DFT results

crystal & symmetry & system & theory & remark & result \\
\hline
NaSb & P2$_{1}$/c, No. 14 & - & r2SCAN + SOC & The undoped crystal's own electrons and holes change the coefficient by 10 μV/K or more up to 10¹⁸ per cm³ at 600 K and up to 10¹⁹ at 900 K, and the second set's often at heavier doping and lower temperature too. Those values, of which some even have their sign reversed, hang on the gap, and on giving electrons and holes the same relaxation time. r2SCAN usually makes a gap too narrow. HSE06 gives these bands a gap of 0.89 eV & intrinsic Seebeck coefficient at 600 K with DOS scattering -521 μV/K; intrinsic Seebeck coefficient at 900 K with DOS scattering -342 μV/K \\
ZnCu$_{3}$Pt$_{2}$ & P2$_{1}$/m, No. 11 & - & DFT-r2SCAN & - & electronic density of states at the Fermi level N(E$_{F}$) 0.32 per eV per atom \\
Ir$_{2}$GaBiS$_{6}$ & P2$_{1}$/m, No. 11 & sulfur self-interstitial & r2SCAN with HSE06 band edges & further charges may be stable & (0/2-) charge transition level above the VBM 1.42 eV; (0/2-) charge transition level below the CBM 0.23 eV \\
Ac$_{2}$Ba$_{2}$Te$_{5}$ & Cmce, No. 64 & - & r2SCAN+rVV10 & - & cell volume per atom 38.4 Å^3/atom \\
Hf5Al2C3 & R-3m & - & DFT-r2SCAN & - & interband part of Im ε(ω) at a photon energy of 3 eV 14; interband part of Im ε(ω) at a photon energy of 5 eV 8.4 \\
NpMnSe$_{4}$ & P2/m, No. 10 & - & r2SCAN+rVV10 & - & hole effective mass at 2° from [10−1] 0.52 m_0; effective hole mass parallel to b 0.87 m_0; hole effective mass at 6° from [101] 4.5 m_0 \\
C12H24INaO6 & R-3 & - & r2SCAN+rVV10 & - & DOS effective mass m$_{d}$* of the conduction band 1.0 m_0; effective DOS N$_{c}$ (T = 300 K) 2.5e+19 cm^-3; energy of the next conduction band above the lowest one 0.24 eV; m$_{h}$ 24 m_0; density-of-states mass m$_{d}$* for holes 21 m_0; N$_{v}$ at 300 K 2.4e+21 cm^-3 \\
Rb2UOCl5 & I4mm & - & r2SCAN+U & - & E$_{VBM}$ − E$_{VBM}$(opposite spin) 1.06 eV; onset of opposite-spin states above the bottom of the conduction band 0.53 eV \\
Zn$_{3}$Co$_{6}$Fe(10-2) surface & P2$_{1}$/m, No. 11 & - & RPBE & on (10−2), C next to Co, O to Co and Fe & transition-state energy E$_{TS}$ for dissociative adsorption of CO$_{2}$ with the RPBE functional 0.46 eV \\
YAg2Al2 & I4/mmm & - & DFT-r2SCAN & - & mass density 5.954 g/cm³; mean nearest-neighbor separation 2.720 angstrom; average nearest-neighbor distance at the 5-coordinate Ag site 2.601 angstrom \\
ZnSr$_{2}$AsP & Cmc2$_{1}$, No. 36 & calculated at 300 K & r2SCAN+rVV10 & - & lattice thermal conductivity along the a axis within a single 100 nm grain 1.2 W/m-K; lattice thermal conductivity κ$_{L}$ of an individual 100 nm crystallite along the b axis 0.47 W/m-K; phonon thermal conductivity in the c direction inside one 100 nm grain 0.86 W/m-K \\
SmPO$_{4}$ & P2$_{1}$/c, No. 14 & calculated at 300 K & DFT-r2SCAN & - & lattice thermal conductivity along the a axis within a single 100 nm grain 3.1 W/m-K; lattice thermal conductivity κ$_{L}$ of an individual 100 nm crystallite along the b axis 2.6 W/m-K; phonon thermal conductivity in the c direction inside one 100 nm grain 2.9 W/m-K \\
GaCuPd$_{4}$P & P4/mmm, No. 123 & - & DFT-r2SCAN & - & elastic tensor component C$_{11}$ 228 GPa; elastic tensor component C$_{12}$ 155 GPa; elastic tensor component C$_{13}$ 144 GPa; elastic tensor component C$_{33}$ 220 GPa; elastic tensor component C$_{44}$ 51.6 GPa; elastic tensor component C$_{66}$ 71.8 GPa \\
Ga$_{3}$MgY & Cmcm, No. 63 & - & DFT-r2SCAN & - & mean atoms-in-molecules (AIM) basin volume for Y 16.9 Å^3; mean atoms-in-molecules (AIM) basin volume for Mg 7.4 Å^3; mean atoms-in-molecules (AIM) basin volume for Ga 26.1 Å^3 \\
Pb2Sb2O7 & Fd-3m & - & DFT-r2SCAN & - & hydrostatic bulk modulus 156 GPa \\
HfO$_{2}$ glass & - & interstitial iron atom & DFT-HSE06 & this method failed its lab check; a learned potential made the glass & σ[ε(+3/+2)] over sites, level referenced to the VBM 0.29 eV; σ[ε(+2/+1)] over sites, level referenced to the VBM 0.19 eV; σ[ε(+1/0)] over sites, level referenced to the VBM 0.27 eV \\
GaLiK$_{2}$F$_{6}$ & Fm-3m, No. 225 & antisite lithium on the gallium sublattice & DD-RSH-CAM & - & (-/2-) charge transition level above the VBM 5.59 eV; (-/2-) charge transition level below the CBM 7.86 eV \\
C$_{16}$H$_{11}$AgF$_{2}$N$_{3}$O$_{2}$P & P-1, No. 2 & - & r2SCAN+rVV10 & - & ⟨q$_{Bader}$⟩(F) -0.85 e \\
In$_{2}$NiSc & Cmcm, No. 63 & - & DFT-r2SCAN & - & bulk elastic modulus 98 GPa \\
Y$_{3}$VO$_{8}$H$_{3}$ & P2$_{1}$/m, No. 11 & - & r2SCAN+U & - & specific heat at constant volume at 298 K 0.572 J/g·K \\
Sc2Pt2In3Ge & Cm & - & DFT-r2SCAN & - & resistivity–mean free path product along the worst axis 33.3 ×10⁻¹⁶ Ω m² \\
Cr$_{2}$La$_{2}$Si$_{2}$N & C2/m, No. 12 & - & DFT-r2SCAN & - & largest spin magnetic moment in an atom-centered sphere 2.40 μB \\
ScZr3C4 & P2/c & - & DFT-r2SCAN & - & electronic density of states at the Fermi level N(E$_{F}$) 0.29 per eV per atom \\
FeSr$_{2}$F$_{7}$ & P2$_{1}$/c, No. 14 & - & r2SCAN+U & - & pressure coefficient of the band gap dE_g/dP 11.6 meV/GPa; theoretical dE_g/d ln V -0.92 eV; theoretical hydrostatic deformation potential of the lowest direct gap (dE/d ln V) -0.92 eV; logarithmic derivative of the magnetic moment with respect to volume 0.01; hydrostatic bulk modulus 79.1 GPa \\
LaTmO3 & Pnma & Zr on La's site & r2SCAN with HSE06 band edges & - & zero-phonon energy for hole capture at a centre of charge 0 4.94 eV; reorganisation energy λ for hole capture by a centre of charge 0 1.15 eV; mean energy of the phonons coupled to hole capture by a centre of charge 0 56 meV; lower-bound estimate of the Huang–Rhys parameter S for hole trapping in charge state 0 20.7; classical barrier height E$_{b}$ for nonradiative h⁺ capture at q = 0 3.13 eV; free-to-bound emission peak (radiative hole capture, initial q = 0) 3.79 eV \\
SrMgF4 & Cmcm & (010) surface, ending in 2 F over Sr, from the bulk band edges & DFT-HSE06 & - & E$_{vac}$ − E$_{CBM}$ 1.66 eV \\
Ag$_{2}$CoLa$_{4}$ & C2/m, No. 12 & - & DFT-r2SCAN & - & elastic tensor component C$_{44}$ 14.4 GPa; elastic tensor component C$_{55}$ 16.8 GPa; elastic tensor component C$_{66}$ 26.5 GPa; elastic tensor component C$_{15}$ -11.0 GPa; elastic tensor component C$_{25}$ -0.9 GPa; elastic tensor component C$_{35}$ -3.6 GPa \\
Au$_{2}$PtPdSr$_{8}$ & P2/m, No. 10 & - & DFT-r2SCAN & - & enthalpy of formation -0.59 eV per atom \\
PdCuLaSb$_{2}$ & P4/nmm, No. 129 & neutral antisite copper on the antimony sublattice (4-fold site), simulation box of 40 atoms & DFT-r2SCAN & - & mean outward relaxation of the nearest neighbours around the defect -0.114 angstrom; maximum atomic displacement in the host lattice 0.187 angstrom \\
infinite-layer SrCuO2 & P4/mmm & +4.5% shear strain between [110] and [001] & DFT-HSE06 & - & minimum optical phonon frequency ω$_{min}$ at the Γ point (imaginary modes negative) 141.0 cm^-1 \\
Au$_{5}$La$_{2}$Ge$_{3}$ & Ibam, No. 72 & - & DFT-r2SCAN & - & principal EFG component V$_{zz}$ at the La site 1.10 ×10²¹ V/m²; La-site field-gradient asymmetry parameter 0.53; magnitude of the La quadrupole coupling constant 5.47 MHz; highest zero-field quadrupole resonance frequency of the La nuclei 1.14 MHz \\
Ga$_{2}$Ba$_{3}$O$_{6}$ & I4/mmm, No. 139 & - & SevenNet-l3i5+D3(BJ) (machine-learned potential) & - & minimum optical phonon frequency ω$_{min}$ at the Γ point (imaginary modes negative) 62.97 cm^-1 \\